First-principles data

Calculations on Pt2ZnAl (space group P4/mmm) with DFT (r2SCAN) yield a unit-cell volume of 57.04 Å³ and a number of atoms in the cell of 4.

With DFT (PBEsol), we obtain for NbSi (space group P2_13) a conventional cell volume of 125.9 Å³ and a number of atoms in the cell of 8.

With DFT (r2SCAN), we obtain for Cd3SSe2 (space group P31m) a cell volume (Z = 2) of 332.0 Å³.

Calculations on BAlAsSb (space group P3m1) with DFT (PBEsol) yield a cell volume of 81.94 Å³ and a number of atoms in the cell of 4.